Calculated properties

Crystal	Space group	Method	Remark	Result
trigonal Au2Ti4CN	No. 164	r²SCAN	-	states at Fermi level with spin-orbit coupling 0.49 per eV per atom
Ta2AuAl	I4/mmm	r²SCAN	-	states at Fermi level with spin-orbit coupling 0.45 per eV per atom
hexagonal AlAuPd	No. 189	r²SCAN	-	states at Fermi level with spin-orbit coupling 0.18 per eV per atom
orthorhombic La2SbS5	No. 55	r²SCAN	-	states at Fermi level with spin-orbit coupling 0.19 per eV per atom
DyCoSn2	P-1	r²SCAN	4f levels left out	states at Fermi level with spin-orbit coupling 0.29 per eV per atom
YIr	Pnma	r²SCAN	-	states at Fermi level with spin-orbit coupling 0.28 per eV per atom; cohesive energy with spin-orbit coupling 6.01 eV/atom
monoclinic IrCl4F6	No. 14	r²SCAN+rVV10	-	states at Fermi level with spin-orbit coupling 0.53 per eV per atom; cohesive energy with spin-orbit coupling 2.70 eV/atom
trigonal Pb2NaRb3F9	No. 164	r²SCAN	-	states at Fermi level with spin-orbit coupling 0.22 per eV per atom
monoclinic IrRu5Nb6	No. 8	r²SCAN	-	states at Fermi level with spin-orbit coupling 0.52 per eV per atom; cohesive energy with spin-orbit coupling 6.62 eV/atom
La2ScPt3Ga4	P-4m2	r²SCAN	-	states at Fermi level with spin-orbit coupling 0.61 per eV per atom
Sr2CaAu4Sn3	P-4m2	r²SCAN	-	states at Fermi level with spin-orbit coupling 0.44 per eV per atom
rhombohedral Al3CrHf2	No. 166	r²SCAN	-	states at Fermi level with spin-orbit coupling 0.59 per eV per atom; cohesive energy with spin-orbit coupling 4.80 eV/atom
NdIrIn2	Cmcm	r²SCAN	-	states at Fermi level with spin-orbit coupling 0.59 per eV per atom
trigonal IrRuMgO6	No. 163	r²SCAN	-	states at Fermi level with spin-orbit coupling 0.39 per eV per atom; cohesive energy with spin-orbit coupling 4.84 eV/atom
Sc3Ir2	P-3m1	r²SCAN	-	states at Fermi level with spin-orbit coupling 0.58 per eV per atom; cohesive energy with spin-orbit coupling 5.88 eV/atom
tetragonal Sc5Sb4As	No. 139	r²SCAN	-	states at Fermi level with spin-orbit coupling 0.13 per eV per atom
monoclinic SrAt3	No. 11	r²SCAN+rVV10	-	states at Fermi level with spin-orbit coupling 0.13 per eV per atom
orthorhombic Fe5MoHf6	No. 65	r²SCAN	-	states at Fermi level with spin-orbit coupling 0.61 per eV per atom
Tl4AgF12	I4/mmm	r²SCAN	-	states at Fermi level with spin-orbit coupling 0.07 per eV per atom
monoclinic La2CaBaTe4	No. 10	r²SCAN+rVV10	-	states at Fermi level with spin-orbit coupling 0.51 per eV per atom
monoclinic In2Au8Mn	No. 12	r²SCAN	-	states at Fermi level with spin-orbit coupling 0.30 per eV per atom
cubic InPtPdHf	No. 216	r²SCAN	-	states at Fermi level with spin-orbit coupling 0.49 per eV per atom
tetragonal AuCuSrP	No. 129	r²SCAN	-	states at Fermi level with spin-orbit coupling 0.40 per eV per atom
Mn2Co2NiPtGa2	P-4m2	r²SCAN	-	states at Fermi level with spin-orbit coupling 0.26 per eV per atom